Computed values

[r²SCAN+rVV10] Rb13Ir26Sb26O (space group I4/m), no spin: density = 9.15 g/cm³, cohesive energy = 4.66 eV/atom, states at Fermi level = 0.261 per eV per atom
[optPBE-vdW] monoclinic Rh3PdGa2 (space group P2/m): formation energy = -0.41 eV per atom
[r2SCAN meta-GGA] orthorhombic CaLaNiN (space group Cmcm): density = 5.29 g/cm³, cohesive energy = 4.62 eV/atom, states at Fermi level = 0.378 per eV per atom
[r2SCAN meta-GGA] VZrCrRu (space group P4mm), on the lattice of TaZrCrRu (remark: doubtful): lowest optical phonon at the zone centre (negative if imaginary) = 111.6 cm⁻¹
[HSE06 with spin-orbit coupling where it matters, over all directions] orthorhombic ScInN2 (space group Pna2_1): electron effective mass = 0.46 electron masses
[r2SCAN meta-GGA] Ba3ZnTa2O9 (space group P-3m1): bulk modulus = 152 GPa
[the study of a defect (r²SCAN, against HSE06's band edges)] orthorhombic K2PdSb2 (space group Cmcm), interstitial H: defect's formation energy in mid-gap, under the growth that favours it = 1.01 eV
[DFT (PBEsol)] orthorhombic ZrTa2TiB4 (space group Pmm2): formation energy = -0.83 eV per atom